First-principles data

r2SCAN predicts that orthorhombic TiTaCo in #69 has a single-crystal elastic constant C11 of 311 GPa, a single-crystal elastic constant C12 of 101 GPa, a single-crystal elastic constant C13 of 128 GPa, a single-crystal elastic constant C22 of 238 GPa, a single-crystal elastic constant C23 of 201 GPa and a single-crystal elastic constant C33 of 276 GPa. r2SCAN+rVV10 shifted to the HSE06 gap gives monoclinic Rb3Sm2HoTe6 in #12 a refractive index along c* at a wavelength of 589 nm of 2.58, a real part of the refractive index for E ∥ b at 589 nm of 2.88 and a refractive index along the a axis at 589 nm of 2.88. HISS predicts that the point defect Fe_Co (site 2 of 2) in tetragonal Ti2IrCo2PtAl2 in #115 (25% Fe substitution) has a density of electronic states g(E) within roughly 0.4 eV on either side of the Fermi level of 0.217 states/eV per atom, a spin polarisation in the vicinity of the Fermi level of 99.78 %, a cell spin magnetic moment of 5 μB and a largest local magnetic moment (spin contribution) of 1.767 μB. r2SCAN predicts that orthorhombic BaBiO2Cl in #63 has a m*h,a of 1.4 m0, a mh* (∥ c) of 3.2 m0 and a hole eff. mass (b direction) of 39 m0. r2SCAN+rVV10 gives orthorhombic FrBiHgTe3 in #63 a mean energy of the filled tellurium 5s states measured from the valence band edge of -10.22 eV, a Te 5p PDOS per atom integrated over occupied states of 4.7 and a mean energy of the filled tellurium 5p states measured from the valence band edge of -1.46 eV. r2SCAN gives hexagonal Ca2RhAl3 in #194 a calcium electric field gradient (Vzz) of 2.00 ×10²¹ V/m², a ηQ(Ca) of 0.00, an absolute value of eQV_zz/h at the calcium nucleus of 1.97 MHz, a highest NQR transition frequency for Ca of 0.422 MHz, a rhodium electric field gradient (Vzz) of -3.10 ×10²¹ V/m² and a ηQ(Rh) of 0.00. r2SCAN gives hexagonal W2Fe3P in #194 a compression modulus of 241 GPa. r2SCAN predicts that hexagonal KV3O6(SeO3)2 in #173 has a bulk modulus divided by modulus of rigidity of 1.59, a longitudinal speed of sound of 4.06 km s⁻¹, a vt of 2.38 km s⁻¹, a Debye velocity of 2.63 km s⁻¹, a Debye temp. of 325 K and a minimum lattice thermal conductivity κ_min of 0.84 W/(m K). r2SCAN gives orthorhombic ordered Mg0.8Cd0.2Se in #36 a calculated density of 3.75 g/cm3, an E_hull (compound itself excluded from the hull) of 1 meV per atom and a cohesive energy Ec of 3.39 eV/atom. r2SCAN predicts that MgAl2SnO6 in R3 has a largest thickness-shear coupling k² of 2.4 %, a maximum e31,f of a clamped film of 0.33 C m⁻² and a (e31,f²/ε)_max of 1.2 GPa. r2SCAN with HSE06 band edges gives interstitial Cu in Li2CN2 in I4/mmm a (+/0) level relative to the valence band maximum of 2.72 eV, a (+/0) level's depth below the conduction band minimum of 2.17 eV, a (0/-) level relative to the valence band maximum of 3.47 eV and a (0/-) level's depth below the conduction band minimum of 1.43 eV. r2SCAN + spin-orbit coupling gives p-type transport in rhombohedral BiInSe3 in #160 (remark: The undoped crystal's own electrons and holes change the coefficient by 10 μV/K or more up to 10¹⁸ per cm³ at 600 K and up to 10¹⁹ at 900 K, and the second set's often at heavier doping and lower temperature too. Those values hang on the gap, and on giving electrons and holes the same relaxation time. r2SCAN usually makes a gap too narrow. HSE06 gives these bands a gap of 0.64 eV) a maximum power factor divided by relaxation time at 300 K with a Seebeck coefficient magnitude of at least 100 μV/K of 3.2 ×10¹⁰ W/(m K² s) and a maximum power factor divided by relaxation time at 600 K with a Seebeck coefficient magnitude of at least 100 μV/K of 24 ×10¹⁰ W/(m K² s).